FeSi4As4 [P1, #1] was studied in r2SCAN, where its mean LO phonon frequency ωLO equals 45 meV. Within r²SCAN+rVV10 and r²SCAN, B1 calcium polonide is found to have a mean LO phonon frequency ωLO of 25 meV. Within r²SCAN+rVV10 and r²SCAN, Zn(H2PO2)2 [Pmma] is found to have a mean LO phonon frequency ωLO of 50 meV. Within r2SCAN, KPrF4 [Pnma, #62] is found to have a mean LO phonon frequency ωLO of 48 meV.